Simulation summary

DFT-LDA predicts that GaPbGeH in P3m1, No. 156 has a volume of the conventional unit cell (4 atoms) of 71.29 Å³ and a volume per atom of 17.82 Å³. DFT (PBE) predicts that W in Im-3m, No. 229 has a unit cell volume (2 atoms) of 32.29 Å³ and a volume per atom of 16.15 Å³. r²SCAN+rVV10 predicts that TlSc2P in R-3m, No. 166 has a cell volume (hexagonal axes) of 260.9 Å³ and a number of atoms in the cell of 12. HSE06+D3 gives AuCl3 in P21/c a cell volume V of 417.8 Å³, a number of formula units Z of 4 and a volume per atom of 26.11 Å³. DFT (r2SCAN) gives Zn6CdS7 in R3m, No. 160 a cell volume V (hexagonal axes, 42 atoms) of 853.3 Å³ and a volume per atom of 20.32 Å³. DFT (PBEsol) predicts that NbLaBa2O6 in R-3, No. 148 has a volume of the unit cell (hexagonal axes) of 474.9 Å³, a number of formula units Z of 3 and a volume per atom of 15.83 Å³. r²SCAN+rVV10 predicts that Ga2Se3 in I41md has a volume of the unit cell of 547.6 Å³ and a number of atoms in the cell of 20. r²SCAN+SOC predicts that Pt6TaSi4 in P-6m2, No. 187 has a unit cell volume of 165.9 Å³ and a number of atoms in the cell of 11. r²SCAN+rVV10 predicts that TiP2O6S in Fdd2 has a conventional cell volume of 1148 Å³ and a number of formula units Z of 8. DFT (r2SCAN) predicts that Cu4RbSe3 in P4/mmm, No. 123 has a unit cell volume (Z = 1) of 161.1 Å³ and a volume per atom of 20.14 Å³. r²SCAN+D4 gives RbMgAgTe2 in I-4m2 a unit cell volume of 316.5 Å³ and a number of atoms in the cell of 10. r²SCAN+rVV10 gives Tl2O in R-3m, No. 166 a cell volume V (hexagonal axes) of 408.4 Å³ and a number of formula units Z of 6.